First-principles data

- Fe₆CoNi₅ (P2/m): MS1 (remark: doubtful: it includes the strain energy of another functional's geometry) E_f -0.08 eV atom⁻¹
- ZrTe (Pnma), on the lattice of TiTe: DFT-PBEsol lowest optical phonon frequency at Γ (imaginary shown as negative) 73.38 cm-1
- Rb4La3PuSe8 (R-3m): r2SCAN+rVV10 spin splitting between the valence band edges 1.02 eV, absolute difference between majority- and minority-spin CBM energies 0.68 eV
- Rb₃MgInSn₃ (P2₁2₁2₁): HSEsol E_f -0.23 eV atom⁻¹
- Cs₃La₂CeTe₆ (C2/m): r2SCAN+rVV10 mean atomic volume 42.6 Å³ per atom
- Tl3PbBi (C2/m), (11-3) surface: r2SCAN+rVV10 specific surface energy 0.43 J/m²
- ScZrRhCu (F4̄3m), +0.75% (001) biaxial strain: DFT-r2SCAN (remark: without LO-TO splitting) ω_max(Γ) 236 cm-1
- half-Heusler hafnium nickel tin (F4̄3m), antimony on the tin site (SbSn), defect formation energy minimized over growth conditions: r2SCAN with HSE06 band edges (remark: further charges may be stable; Its formation energy is below zero at every Fermi level, so either the crystal takes up this defect in bulk, or a competing phase that would limit it isn't listed) defect formation energy of the +1 charge state for EF at the valence band edge -0.81 eV, defect formation energy of the 0 charge state for EF at the valence band edge -0.36 eV
- C (Fd-3m), on the r2SCAN structure: DD-r2SCANH computed bandgap energy 5.59 eV [experiment: band gap 5.6 eV (diamond)]
- Mg₄RhAu₂Ag (R3̄m), cadmium on the magnesium site (CdMg) (next to 3 Ag, 4 Au, 6 Mg and 1 Rh), 1 of 16 replaced: DFT-HSE06 ΔE_sub 0.53 eV
- orthorhombic strontium stannate (Pnma), lanthanum on the strontium site (LaSr), defect formation energy minimized over growth conditions: r2SCAN with HSE06 band edges (remark: further charges may be stable) defect formation energy of the +1 charge state for EF at the valence band edge -3.12 eV, defect formation energy of the 0 charge state for EF at the valence band edge 0.39 eV
- TiTa₂Mo₅ (I4/mmm): DFT-PBEsol E_f -0.14 eV atom⁻¹